Simulation summary

We ran r²SCAN on Ir2MgSc8 [#12] and found that its mean Bader effective charge Q_B of Sc is 1.16 e, its mean Bader effective charge Q_B of Mg is -1.97 e and its mean Bader effective charge Q_B of Ir is -3.64 e.
We ran r²SCAN on Au7La3Si4 [#12] and found that its mean Bader effective charge Q_B of La is 1.63 e, its mean Bader effective charge Q_B of Au is -0.76 e and its mean Bader effective charge Q_B of Si is 0.10 e.
When InLiCs2Cl6 [#166] is calculated with r2SCAN+rVV10, the mean Bader effective charge Q_B of Cs is 0.88 e, the mean Bader effective charge Q_B of Li is 0.92 e, the mean Bader effective charge Q_B of In is 1.74 e and the mean Bader effective charge Q_B of Cl is -0.74 e.
When C8H14N2O5 [#9] is calculated with r2SCAN+rVV10, the mean Bader effective charge Q_B of C is 0.75 e, the mean Bader effective charge Q_B of H is 0.20 e, the mean Bader effective charge Q_B of O is -1.25 e and the mean Bader effective charge Q_B of N is -1.29 e.
When Zn2Au7Ca2 [#12] is calculated with r²SCAN, the mean Bader effective charge Q_B of Ca is 1.48 e, the mean Bader effective charge Q_B of Au is -0.57 e and the mean Bader effective charge Q_B of Zn is 0.50 e.
We ran r2SCAN+rVV10 on In2ScYTe4 [#10] and found that its mean Bader effective charge Q_B of Y is 1.81 e, its mean Bader effective charge Q_B of Sc is 1.67 e, its mean Bader effective charge Q_B of In is 0.57 e and its mean Bader effective charge Q_B of Te is -1.16 e.
We ran r2SCAN+U on BaCo2P2O8 [#148] and found that its mean Bader effective charge Q_B of Ba is 1.71 e, its mean Bader effective charge Q_B of Co is 1.45 e, its mean Bader effective charge Q_B of P is 3.85 e and its mean Bader effective charge Q_B of O is -1.54 e.
When InPmPbBr6 [#163] is calculated with r2SCAN+rVV10, the mean Bader effective charge Q_B of Pb is 1.21 e, the mean Bader effective charge Q_B of Pm is 2.03 e, the mean Bader effective charge Q_B of In is 0.78 e and the mean Bader effective charge Q_B of Br is -0.67 e.